- Ti3Ge (titanium germanide) (space group Pm-3n): DFT-LDA Hill-averaged Poisson ratio 0.308, longitudinal wave speed cL in a polycrystal 6.260 km s⁻¹, vt (polycrystal) 3.300 km s⁻¹, elastic Debye temperature θD 444.2 K
- LiRb2NF6 (space group Fm-3m): DFT-LDA Hill-averaged Poisson ratio 0.304
- intermetallic LiNbOsPb (space group F-43m): rev-vdW-DF2 Hill-averaged Poisson ratio 0.349, longitudinal wave speed cL in a polycrystal 4.252 km s⁻¹, vt (polycrystal) 2.046 km s⁻¹, elastic Debye temperature θD 266.3 K
- intermetallic W3Ga (space group Pm-3n): DFT (PBEsol) Hill-averaged Poisson ratio 0.279, longitudinal wave speed cL in a polycrystal 5.258 km s⁻¹, vt (polycrystal) 2.909 km s⁻¹, elastic Debye temperature θD 389.8 K